Calculated properties

1. LaInS2 (P6_3/mmc): r2SCAN+rVV10 mh* (ab plane) 0.58 m_e, hole effective mass along [001] 0.28 m_e
2. ordered Sn0.025Ge0.625Si0.35 (P-4), (311) surface: r²SCAN (remark: may be polar) γ_surf 1.3 J/m2
3. MgCd2ZnSe4 (R3m): DFT-LDA ΔEf -0.7 eV atom⁻¹
4. TiTa2Se4 (C2/m): r²SCAN N(E) within ~0.2 eV of EF 0.501 states/eV per atom, spin polarisation in the vicinity of the Fermi level 42.00 %, highest spin moment of any atom 1.115 μB
5. MgPtZn3 (Cmcm): r²SCAN ρλ along the worst axis 14.9 ×10⁻¹⁶ Ω m²
6. UCo4In (F-43m): PET-OMat-S (machine-learned potential) lowest optical phonon frequency at Γ (imaginary shown as negative) 52.41 cm-1
7. Sr2LaCu6 (P6/mmm): r²SCAN per-atom electron population of the occupied La(5d) states 2.4, occupied La 5d band center relative to the Fermi level -2.32 eV, per-atom electron population of the occupied La(4f) states 0.2, occupied La 4f band center relative to the Fermi level -1.95 eV, per-atom electron population of the occupied Cu(3d) states 9.8, occupied Cu 3d band center relative to the Fermi level -3.05 eV
8. 4H-SiC, P_Si–v_Si center: HSE (remark: P_Si–v_Si can rearrange into a lower defect; v_Si(-4) may not be converged; v_Si can rearrange into a lower defect) binding energy Eb for Fermi energy at the conduction band edge (energy released on pairing) 2.01 eV
9. BaZrO3(100) [Pm-3m] with a SnO(001) [P4/nmm] overlayer: r2SCAN+rVV10 work per unit area to separate the interface into two free surfaces 0.388 J/m2, shortest interatomic distance across the interface 3.38 Å, interfacial dipole energy 0.0272 eV
10. LaCu2Sb2 (Cmcm): r²SCAN ΔEf -0.6 eV atom⁻¹
11. La2Au6Sn (P-3m1), neutral Sn vacancy, Sn-rich: r²SCAN formation energy E_f 1.3 eV
12. Rb4VTe4 (P4_2/nmc): r2SCAN+rVV10 E_hull 2 meV per atom, cohesive energy Ec 3.04 eV atom⁻¹, mass density 3.87 g/cm^3, ΔEf with SOC -1.001 eV atom⁻¹